Simulation summary

Within r2SCAN+rVV10, monoclinic CuScTe₂ in C2/m, No. 12 is found to have a mean on-site interatomic force constant (IFC) for Cu of 61 N/m, a mean on-site interatomic force constant (IFC) for Sc of 89 N/m and a mean on-site interatomic force constant (IFC) for Te of 110 N/m.
triclinic O₇V₃Zn in P1̄, No. 2 was studied in r2SCAN+U, where its mean on-site interatomic force constant (IFC) for Zn equals 161 N/m, its mean on-site interatomic force constant (IFC) for V equals 326 N/m and its mean on-site interatomic force constant (IFC) for O equals 222 N/m.
Ga2CrSbO8 in Cmmm was studied in r2SCAN+U, where its mean on-site interatomic force constant (IFC) for Ga equals 246 N/m, its mean on-site interatomic force constant (IFC) for Cr equals 401 N/m, its mean on-site interatomic force constant (IFC) for Sb equals 551 N/m and its mean on-site interatomic force constant (IFC) for O equals 245 N/m.
Within r2SCAN meta-GGA, rhombohedral H₂HfTe in R3m, No. 160 is found to have a mean on-site interatomic force constant (IFC) for Hf of 200 N/m, a mean on-site interatomic force constant (IFC) for H of 57 N/m and a mean on-site interatomic force constant (IFC) for Te of 164 N/m.
Within r2SCAN meta-GGA, triclinic H₂O₁₂S₃Th in P1̄, No. 2 is found to have a mean on-site interatomic force constant (IFC) for Th of 281 N/m, a mean on-site interatomic force constant (IFC) for H of 217 N/m, a mean on-site interatomic force constant (IFC) for S of 1265 N/m and a mean on-site interatomic force constant (IFC) for O of 394 N/m.
Within r2SCAN meta-GGA, monoclinic Ca₄O₉Ta₂ in P2₁/c, No. 14 is found to have a mean on-site interatomic force constant (IFC) for Ca of 139 N/m, a mean on-site interatomic force constant (IFC) for Ta of 518 N/m and a mean on-site interatomic force constant (IFC) for O of 201 N/m.
Within r2SCAN+U, cubic CoIn₂O₄ (cobalt indate) in Fd3̄m, No. 227 is found to have a mean on-site interatomic force constant (IFC) for Co of 147 N/m, a mean on-site interatomic force constant (IFC) for In of 286 N/m and a mean on-site interatomic force constant (IFC) for O of 181 N/m.
Within r2SCAN meta-GGA, hexagonal BaSn₃ in P6₃/mmc, No. 194 is found to have a mean on-site interatomic force constant (IFC) for Ba of 44 N/m and a mean on-site interatomic force constant (IFC) for Sn of 56 N/m.
orthorhombic MoO₆TeZn in P2₁2₁2, No. 18 was studied in r2SCAN+rVV10, where its mean on-site interatomic force constant (IFC) for Zn equals 121 N/m, its mean on-site interatomic force constant (IFC) for Mo equals 895 N/m, its mean on-site interatomic force constant (IFC) for Te equals 400 N/m and its mean on-site interatomic force constant (IFC) for O equals 238 N/m.
Within r2SCAN+rVV10, orthorhombic Ga₂Te₅ (digallium pentatelluride) in Cmc2₁, No. 36 is found to have a mean on-site interatomic force constant (IFC) for Ga of 121 N/m and a mean on-site interatomic force constant (IFC) for Te of 90 N/m.
Bi2MgHfO6 in R3 was studied in r2SCAN meta-GGA, where its mean on-site interatomic force constant (IFC) for Bi equals 184 N/m, its mean on-site interatomic force constant (IFC) for Mg equals 148 N/m, its mean on-site interatomic force constant (IFC) for Hf equals 381 N/m and its mean on-site interatomic force constant (IFC) for O equals 163 N/m.
triclinic CrGe₂La₆S₁₄ in P1, No. 1 was studied in r2SCAN meta-GGA, where its mean on-site interatomic force constant (IFC) for La equals 114 N/m, its mean on-site interatomic force constant (IFC) for Cr equals 97 N/m, its mean on-site interatomic force constant (IFC) for Ge equals 267 N/m and its mean on-site interatomic force constant (IFC) for S equals 113 N/m.